Simulation summary

Hf8Pt (No. 139) was studied in r²SCAN+rVV10, where its unit cell volume (Z = 2) equals 372.3 Å³. Al4SbAs2P (P-42m) was studied in WC, where its unit cell volume (8 atoms) equals 192.8 Å³. Within r2SCAN meta-GGA, B1 rubidium chloride is found to have a cell volume of 289.6 Å³ and a number of formula units Z of 4. Within r²SCAN+rVV10, radium nitrate (No. 2) is found to have a volume of the unit cell (Z = 2) of 250.0 Å³.